* Th₂Rh₃Ge₅ (Ibam): DFT (r2SCAN) volume per atom 18.5 Å³ per atom
* Bi2S3, sheet, two layers, parallel, S over Bi: PBEsol+D3(BJ) interlayer binding energy of the bilayer 0.567 J/m^2